r2SCAN gives AgMg$_3$ (P6$_3$/mmc) a cell volume V of 158.4 Å³ and a number of formula units Z of 2.